Computed values

r2SCAN meta-GGA gives YMgCuP2 [P3m1] a n_o of 3.473 and a refractive index for light polarized along the c axis of 3.489.
Boltzmann equation in r²SCAN+rVV10 gives chalcopyrite CdSnP2 [I-42d] a fraction of the phonon thermal conductivity carried by interband tunneling at 300 K (r2SCAN BTE) of 0.61 %, an anisotropy factor κ_lat(max)/κ_lat(min) at T = 300 K from the BTE with the r2SCAN meta-GGA of 1.01, a lowest directional κ_L at 300 K (r2SCAN, phonon BTE) of 16.68 W/(m K), a mean relative phonon linewidth at 300 K (BTE, r2SCAN) of 0.48 %, an average κ_L at 300 K (BTE, r2SCAN) of 16.71 W/(m K) and a r²SCAN+rVV10 κ_l,avg at T = 300 K and grain size d = 20 nm of 2.59 W/(m K). In the lab, it shows a thermal conductivity of 14 W/(m K) (chalcopyrite, 300 K).